Calculated properties

Calculations on As on S's site in Zn4P6N12S (I-43m) with r2SCAN with HSE06 band edges yield a zero-phonon line for electron capture in charge state 0 of 4.10 eV, a structural relaxation energy after a defect of charge 0 captures an electron of 0.72 eV, an average vibrational quantum for electron capture by a centre of charge 0 of 51 meV, a lower bound on the Huang–Rhys factor S for electron capture in charge state 0 of 14.0, a classical activation energy for non-radiative electron capture by a centre of charge 0 of 4.00 eV and a photoluminescence peak energy for radiative recombination of a conduction-band electron with the defect in charge state 0 of 3.38 eV.
Calculations on interstitial Ta in zinc-blende CdS (F-43m) with r2SCAN with HSE06 band edges (remark: further charges may be stable) yield a zero-phonon line for electron capture in charge state +4 of 1.12 eV, a structural relaxation energy after a defect of charge +4 captures an electron of 0.34 eV, an average vibrational quantum for electron capture by a centre of charge +4 of 30 meV, a classical activation energy for non-radiative electron capture by a centre of charge +4 of 0.45 eV, a photoluminescence peak energy for radiative recombination of a conduction-band electron with the defect in charge state +4 of 0.78 eV and an emission FWHM at 300 K for electron capture in charge state +4 of 0.33 eV.
Calculations on interstitial Tl in TlDySe2 (R-3m) with r2SCAN+rVV10 with HSE06 band edges yield a no-phonon line energy for hole trapping by the defect in charge state 0 of 0.97 eV, a Franck-Condon shift d_FC for capture of a hole by a center of charge 0 of 0.38 eV, an average vibrational quantum for hole capture by a center of charge 0 of 9 meV, a classical barrier height E_b for nonradiative h⁺ capture at q = 0 of 0.22 eV, a photoluminescence peak energy for radiative recombination of a valence-band hole with the defect in charge state 0 of 0.58 eV and an emission FWHM at 300 K for hole capture in charge state 0 of 0.33 eV.
Calculations on C on N's site in SrMg3SiN4 (I41/a) (site 16f at 0.05 0.08 0.2) with r2SCAN with HSE06 band edges yield a zero-phonon line for electron capture in charge state 0 of 2.15 eV, a structural relaxation energy after a defect of charge 0 captures an electron of 0.80 eV, an average vibrational quantum for electron capture by a centre of charge 0 of 64 meV, a lower bound on the Huang–Rhys factor S for electron capture in charge state 0 of 12.6, a classical activation energy for non-radiative electron capture by a centre of charge 0 of 0.57 eV and a photoluminescence peak energy for radiative recombination of a conduction-band electron with the defect in charge state 0 of 1.35 eV.
Calculations on a Zn dopant on a Ga site (Zn_Ga) in orthorhombic MgScGaO4 (Imma) with r2SCAN with HSE06 band edges (remark: further charges may be stable) yield a zero-phonon line for electron capture in charge state 0 of 4.03 eV, a structural relaxation energy after a defect of charge 0 captures an electron of 0.99 eV, an average vibrational quantum for electron capture by a centre of charge 0 of 62 meV, a lower bound on the Huang–Rhys factor S for electron capture in charge state 0 of 15.9, a classical activation energy for non-radiative electron capture by a centre of charge 0 of 2.35 eV and a photoluminescence peak energy for radiative recombination of a conduction-band electron with the defect in charge state 0 of 3.05 eV.
Calculations on a Mn dopant on a Zn site (Mn_Zn) in wurtzite-derived Zn3WN4 (site 4b at 0.25 0.33 0.5) with r2SCAN with HSE06 band edges yield a zero-phonon line for electron capture in charge state +1 of 2.87 eV, a structural relaxation energy after a defect of charge +1 captures an electron of 0.52 eV, an average vibrational quantum for electron capture by a centre of charge +1 of 74 meV, a lower bound on the Huang–Rhys factor S for electron capture in charge state +1 of 7.0 and a photoluminescence peak energy for radiative recombination of a conduction-band electron with the defect in charge state +1 of 2.35 eV.
Calculations on a Mg dopant on an Al site (Mg_Al) in trigonal YAlTeO6 (P-31c) with r2SCAN with HSE06 band edges (remark: further charges may be stable) yield a zero-phonon line for electron capture in charge state 0 of 4.25 eV, a structural relaxation energy after a defect of charge 0 captures an electron of 1.31 eV, an average vibrational quantum for electron capture by a centre of charge 0 of 56 meV, a lower bound on the Huang–Rhys factor S for electron capture in charge state 0 of 23.3, a classical activation energy for non-radiative electron capture by a centre of charge 0 of 1.65 eV and a photoluminescence peak energy for radiative recombination of a conduction-band electron with the defect in charge state 0 of 2.94 eV.
With r2SCAN with HSE06 band edges, we obtain for an O interstitial (O_i) in corundum-type indium oxide a zero-phonon line for electron capture in charge state +1 of 1.68 eV, a structural relaxation energy after a defect of charge +1 captures an electron of 0.86 eV, an average vibrational quantum for electron capture by a centre of charge +1 of 68 meV, a lower bound on the Huang–Rhys factor S for electron capture in charge state +1 of 12.7 and a photoluminescence peak energy for radiative recombination of a conduction-band electron with the defect in charge state +1 of 0.81 eV.